Computed values

Within r2SCAN, SiSnV6 in Pm-3, No. 200 is found to have a shear modulus of 72.0 GPa, a Young's modulus of 191 GPa, a Poisson ratio of 0.33, a density of 6.75 g/cm³, a hydrostatic bulk modulus of 186 GPa and a universal anisotropy index of 0.26.